DFT results

[DFT-LDA] Ag2HgSiS4 in I-42m, tetragonal: cell volume V (Z = 2) = 336.6 Å³, volume per atom = 21.04 Å³
[DFT (PBEsol)] MnB2VO6 in R-3, rhombohedral: cell volume (hexagonal axes) = 268.4 Å³, number of formula units Z = 3, volume per atom = 8.946 Å³
[r2SCAN+rVV10] Ni5GeAl in P4/mmm, tetragonal: volume of the unit cell = 83.27 Å³, number of atoms in the cell = 7
[r2SCAN meta-GGA] Sr4Sb2S in I4/mmm, tetragonal: volume of the unit cell = 519.0 Å³, number of formula units Z = 2, volume per atom = 37.07 Å³
[r2SCAN meta-GGA] Sr5Al3F19 in I4/m, tetragonal: unit cell volume (Z = 4) = 1412 Å³
[r2SCAN+U] Li2VIO7 in P-1, triclinic: unit cell volume (22 atoms) = 237.4 Å³, volume per atom = 10.79 Å³
[rev-vdW-DF2] BeAu2SiC2 in P-6m2, hexagonal: conventional cell volume = 79.24 Å³, number of atoms in the cell = 6
[DFT (PBE)] Ga3AlO6 in R3, rhombohedral: unit cell volume (hexagonal axes) = 292.5 Å³, number of formula units Z = 3
[DFT (PBE)] Na5BO4 in Pmmn: unit cell volume (20 atoms) = 250.2 Å³
[r2SCAN+U] NaTlRhMo2O3(PO4)3 in Pmmn, orthorhombic: unit cell volume = 609.0 Å³, number of atoms in the cell = 46
[r2SCAN meta-GGA] BaCa4TeSe4 in C2/m, monoclinic: volume of the unit cell = 588.7 Å³, number of formula units Z = 2
[PET-OMat-S (machine-learned potential)] LiSbTe2 in R-3m, rhombohedral: unit-cell volume (hexagonal axes) = 345.3 Å³, number of formula units Z = 3
[DFT-LDA] PbRu3O8 in Cmmm, orthorhombic: volume of the unit cell (24 atoms) = 264.9 Å³
[HSE06 hybrid DFT] Ca3Ga2O6 in P2_1/c, monoclinic: cell volume (Z = 2) = 307.8 Å³, volume per atom = 13.99 Å³
[DFT (PBEsol)] SnSi2O6 in C2, monoclinic: unit cell volume = 254.3 Å³, number of atoms in the cell = 18
[HSE06 hybrid DFT] GeO in P2_12_12_1, orthorhombic: volume of the conventional unit cell = 252.3 Å³, number of formula units Z = 8, volume per atom = 15.77 Å³
[DFT (PBEsol)] RbScGaF7 in Amm2, orthorhombic: unit cell volume (Z = 2) = 268.7 Å³
[r2SCAN+rVV10] Rb2SF6 in Fm-3m, cubic: unit cell volume (Z = 4) = 592.9 Å³
[r2SCAN meta-GGA] ZrPd6Ga in Amm2, orthorhombic: volume of the unit cell = 737.7 Å³, number of formula units Z = 6
[DFT (PBE)] Zn2SeTe in P3m1: volume of the conventional unit cell = 106.2 Å³, number of formula units Z = 1
[r2SCAN meta-GGA] NaTiVO5 in Cc, monoclinic: unit-cell volume (Z = 4) = 398.4 Å³
[rev-vdW-DF2] Zr2TiS3Se3 in R3: cell volume (hexagonal axes, 27 atoms) = 610.2 Å³
[r2SCAN meta-GGA] NaPHSe3 in C2/m, monoclinic: unit cell volume = 554.6 Å³, number of formula units Z = 4, volume per atom = 23.11 Å³
[MACE-MPA-0 (machine-learned potential)] Na2NiSnTe4 in I-4, tetragonal: unit-cell volume = 501.0 Å³, number of atoms in the cell = 16
[r2SCAN+rVV10] NaHf8BeTe4 in I-4, tetragonal: volume of the unit cell (28 atoms) = 708.4 Å³
[PET-MAD-S 1.6+D3(BJ) (machine-learned potential)] Cs3PS3 in R3m, rhombohedral: cell volume (hexagonal axes) = 697.5 Å³, number of atoms in the cell = 21, volume per atom = 33.22 Å³
[PBE+D3] fcc Cu: unit cell volume = 45.38 Å³, number of atoms in the cell = 4
[SevenNet-0 (machine-learned potential)] Ba2TiVS6 in P-3m1, trigonal: volume of the unit cell = 231.6 Å³, number of formula units Z = 1
[PET-OMat-S (machine-learned potential)] Ru2AgNiAl4 in P4mm, tetragonal: conventional cell volume (8 atoms) = 111.7 Å³
[r2SCAN+rVV10] HgCd2O2(OH)Cl in C2/m: volume of the conventional unit cell (Z = 4) = 491.8 Å³
[TM] La2NiCuAs2 in P-6m2, hexagonal: cell volume V = 123.1 Å³, number of formula units Z = 1, volume per atom = 20.52 Å³
[r2SCAN meta-GGA] Rb2IrNb3O12 in R-3m, rhombohedral: unit cell volume (hexagonal axes) = 843.5 Å³, number of atoms in the cell = 54, volume per atom = 15.62 Å³